DFT results

- rhombohedral FeIr in R-3m, no. 166: r2SCAN meta-GGA total magnetic moment 0.00 μB/formula unit